DFT results

According to r2SCAN+SOC, HgZn₃S₄ (space group R3m, rhombohedral) has a cell volume V (hexagonal axes, 24 atoms) of 503.3 Å³.
According to r2SCAN+U+rVV10, CuCoO(AsO4) (space group P-1) has a cell volume V of 335.0 Å³ and a number of atoms in the cell of 32.
At the PBEsol level, TaCoSi (space group Cmcm) shows a cell volume V of 155.9 Å³ and a number of formula units Z of 4.
According to PBEsol, Sr (space group Fm-3m) has a cell volume V (4 atoms) of 207.6 Å³.
According to PBEsol, SbSc₃O₆ (space group R3, rhombohedral) has a cell volume V (hexagonal axes) of 368.8 Å³ and a number of formula units Z of 3.
According to r2SCAN, TlRaLaF₆ (space group I4mm, tetragonal) has a cell volume V (Z = 2) of 357.7 Å³.
At the PET-OMAD-S (machine-learned potential) level, HfZrMoN₂ (space group R3m, rhombohedral) shows a cell volume V (hexagonal axes, Z = 3) of 191.8 Å³.
At the r2SCAN+rVV10 level, Ba₂ZnO₃ (space group Immm, orthorhombic) shows a cell volume V (Z = 2) of 208.2 Å³.